First-principles data

crystal & symmetry & theory & remark & result \\
\hline
LuTa$_{3}$O$_{9}$ & P2$_{1}$, monoclinic & r²SCAN & - & total spin moment per formula unit 0.00 μB \\
Cu$_{3}$GeS$_{4}$ & I$\bar{4}$2m, tetragonal & r²SCAN+rVV10 & - & magnetic moment 0.00 μB/formula unit \\
Ba2MnTeO6 & Fm-3m & MS2 & other calculations of this phase find no net moment & total spin moment 5.0 μB/formula unit \\
Ba$_{3}$MgRu$_{2}$O$_{9}$ & P6$_{3}$/mmc, hexagonal & r²SCAN & - & magnetic moment per formula unit 0.00 μB \\
Na$_{4}$Li$_{11}$Nb$_{5}$O$_{20}$ & P2/c, monoclinic & HSE & - & net magnetic moment 0.00 μB/formula unit \\
MnCoRhAs & F-43m & r²SCAN & - & magnetic moment per formula unit 6.0 μB \\
Cu3Au-type Pt$_{3}$Mn & - & PW91 & - & total magnetic moment per formula unit 4.33 μB \\
Ba$_{3}$HoCr$_{4}$(PO$_{4}$)$_{8}$ & C2, monoclinic & r²SCAN+U & 4f moments left out; the magnetic order is undecided & net magnetic moment 9.00 μB/formula unit \\